formula, symmetry, theory, convex hull distance ΔE_hull [meV/atom], cohesive energy per atom [eV per atom], total DOS at the Fermi energy [per eV per atom], bare Sommerfeld coefficient [mJ/(mol K²)], D_calc [g/cc]
ZnInF6, "R-3, no. 148", r²SCAN, 79, 3.44, 0.24, 4.48, 4.67